DFT results

compound & symmetry & case & functional & remark & result \\
\hline
trigonal Zn3HgPb2O6 & P3m1 & - & MACE-MPA-0 (machine-learned potential) & without LO-TO splitting & top optical phonon 497 cm⁻¹ \\
tetragonal Bi2Ca2BaO7 & I4/mmm & - & r²SCAN & - & permittivity at 633 nm (ε1) 2.7; permittivity at 633 nm (ε2) 0.65 \\
triclinic RhSc2Lu4O12 & P1 & - & r2SCAN+rVV10 & doubtful & hole mass (harmonic mean over directions) 2.248 m_e \\
tetragonal Ti4HfN4 & I4/m & - & r²SCAN & - & mean Bader charge (Hf) 1.32 e; mean Bader charge (Ti) 1.58 e; mean Bader charge (N) -1.91 e \\
Ta2O5 glass & - & sulfur dopant on a tantalum site (S(Ta)) & HSE06 & this method missed its lab check; a learned potential made the glass; often inside a band & standard deviation over sites of the vertical level above valence band (charge 0 to +1) 0.40 eV \\
triclinic AlSO2Cl3 & P-1 & - & r2SCAN+rVV10 & - & calculated band gap 4.35 eV \\
tetragonal In3Au4MgSr2 & P-4m2 & - & r²SCAN & - & quadrupole coupling size (Mg) 3.79 MHz; highest NQR line (Mg) 1.14 MHz \\
monoclinic AlGa4P3Sb2 & Cm & (010) slab, slab thickness = 6.1 Å & HSE06 & - & surface energy 0.71 J/m² \\
orthorhombic SnZn5Rh6 & Cmmm & - & r²SCAN & - & bulk modulus 194 GPa \\
Mn3ZnCN & P-3m1 & - & r²SCAN & metallic, and in good metals electrons carry most of the heat & bulk over shear modulus 1.39; longitudinal sound speed 6.45 km/s; transverse sound speed 3.91 km/s; mean sound speed 4.32 km/s; Debye temperature 583 K; minimum lattice thermal conductivity 1.6 W/(m K) \\
Mg2Ir2Al & P4/mbm & - & r²SCAN & - & interband ε2 (3 eV) 12; interband ε2 (5 eV) 8.8 \\
triclinic Sn28O41Se & P1 & - & HSE06 & - & calculated band gap 3.26 eV \\